Ge(TeO3)2 (P21/c); r²SCAN+rVV10; unit cell volume (Z = 2): 266.9 Å³
V4GaPb (P4/mmm); r2SCAN meta-GGA; unit cell volume: 91.04 Å³; number of atoms in the cell: 6; volume per atom: 15.17 Å³